Simulation summary

B₆Mg₂Nb (P6/mmm) / r2SCAN / energy above hull: 0.0 meV/atom / cohesive energy: 5.64 eV/atom / states at Fermi level: 0.16 per eV per atom / unenhanced Sommerfeld coefficient: 3.33 mJ/(mol K²) / density: 4.09 g/cm³
CoGeTi (P6̄2m) / PBEsol+DMFT / electronic heat capacity coefficient γ: 8.523 mJ/(mol K²)
Ga₁₂La₂Ni₇ (P6̄) / r2SCAN / energy above hull: 57 meV/atom / cohesive energy: 4.03 eV/atom / states at Fermi level: 0.27 per eV per atom / unenhanced Sommerfeld coefficient: 13.2 mJ/(mol K²) / density: 7.89 g/cm³
B₂GeMgO₆ (R3̄) / PET-OMAD-S (machine-learned potential) / lowest optical phonon at the zone centre (negative if imaginary): 259.1 cm⁻¹ / mean linear thermal expansion coefficient at 300 K: 6.616 10⁻⁶/K / mean Grüneisen parameter at 300 K: 1.038 / heat capacity at constant pressure at 300 K: 152.4 J/(mol K) / entropy at 298.15 K: 117.5 J/(mol K)
La2ScIn2 (C2/m) / r2SCAN / energy above hull: 45 meV/atom / cohesive energy: 3.85 eV/atom / states at Fermi level: 0.69 per eV per atom / unenhanced Sommerfeld coefficient: 8.10 mJ/(mol K²) / density: 5.86 g/cm³
VRh (P4/mmm) / PBEsol+DMFT / electronic heat capacity coefficient γ: 7.366 mJ/(mol K²)
Ca₄GaPt (C2/c) / r2SCAN / energy above hull: 62 meV/atom / cohesive energy: 3.37 eV/atom / states at Fermi level: 0.62 per eV per atom / unenhanced Sommerfeld coefficient: 8.76 mJ/(mol K²) / density: 3.97 g/cm³ / formation energy with spin-orbit coupling: -0.544 eV/atom
PdPtS₂ (I4₁22) / PET-OMAD-S (machine-learned potential) / mean linear thermal expansion coefficient at 300 K: 8.951 10⁻⁶/K / mean Grüneisen parameter at 300 K: 1.437 / heat capacity at constant pressure at 300 K: 88.64 J/(mol K) / entropy at 298.15 K: 117.44 J/(mol K)
Au₇Ga₃ (P6₃mc) / r2SCAN / energy above hull: 27 meV/atom / cohesive energy: 3.36 eV/atom / states at Fermi level: 0.29 per eV per atom / unenhanced Sommerfeld coefficient: 6.8 mJ/(mol K²) / density: 14.69 g/cm³ / formation energy with spin-orbit coupling: -0.117 eV/atom
Cu3AgIn (C2/m) / r2SCAN / energy above hull: 71 meV/atom / cohesive energy: 3.35 eV/atom / states at Fermi level: 0.27 per eV per atom / unenhanced Sommerfeld coefficient: 3.15 mJ/(mol K²) / density: 9.27 g/cm³
CaLa₃Ni (C2/m) / r2SCAN / energy above hull: 48 meV/atom / cohesive energy: 3.79 eV/atom / states at Fermi level: 0.86 per eV per atom / unenhanced Sommerfeld coefficient: 10.15 mJ/(mol K²) / density: 5.00 g/cm³
Cr₃PdS₆ (R3̄) / r2SCAN / energy above hull: 73 meV/atom / cohesive energy: 4.04 eV/atom / states at Fermi level: 0.38 per eV per atom / unenhanced Sommerfeld coefficient: 8.9 mJ/(mol K²) / density: 4.28 g/cm³